Simulation summary

[r2SCAN] Li₄Na₅S₁₂Ta₃ in I-42m, #121: volume of the conventional unit cell = 1193 Å³, number of atoms in the cell = 48
[PBEsol] SrNbNO2 in I4cm: volume of the conventional unit cell = 261.6 Å³, number of atoms in the cell = 20
[r2SCAN] F₆Rb₂Sn in P-3m1, #164: volume of the conventional unit cell = 151.3 Å³, number of atoms in the cell = 9, volume per atom = 16.81 Å³
[SevenNet-l3i5 (machine-learned potential)] CsGa₆Rb in Cm, #8: volume of the conventional unit cell = 1270 Å³, number of formula units Z = 6, volume per atom = 26.47 Å³